At the r2SCAN+rVV10 level, R-3c Ga2O3(01-12) on Pnma NiSi(001) (remark: an idealized interface; this method failed its lab check) shows an inverse interface capacitance with frozen ions of -0.2 m²/F and an added equivalent oxide thickness with frozen ions of -0.1 Å.

At the r2SCAN+rVV10 level, Fd-3m MgAl2O4(100) on Fm-3m Ag(100) (remark: an idealized interface; this method failed its lab check) shows an inverse interface capacitance with frozen ions of 0.5 m²/F and an added equivalent oxide thickness with frozen ions of 0.2 Å.

According to r2SCAN+rVV10, the C2/c Nb2O5(100)/P42/mnm MoO2(101) interface (remark: carriers leaked into the film; an idealized interface; this method failed its lab check) has an inverse interface capacitance with frozen ions of -0.4 m²/F and an added equivalent oxide thickness with frozen ions of -0.1 Å.

At the r2SCAN+rVV10 level, the Fd-3m C(111)/Im-3m Mo(111) interface (remark: an idealized interface; this method failed its lab check) shows an inverse interface capacitance with frozen ions of -5.1 m²/F and an added equivalent oxide thickness with frozen ions of -1.8 Å.

At the r2SCAN+rVV10 level, the Fm-3m CaF2(111)/Im-3m Fe(111) interface (remark: an idealized interface; this method failed its lab check) shows an inverse interface capacitance with frozen ions of 0.7 m²/F and an added equivalent oxide thickness with frozen ions of 0.2 Å.

According to r2SCAN+rVV10, Aea2 Si2CN4(100) on Fm-3m Ir(111) (remark: an idealized interface; this method failed its lab check) has an inverse interface capacitance with frozen ions of -3.9 m²/F and an added equivalent oxide thickness with frozen ions of -1.3 Å.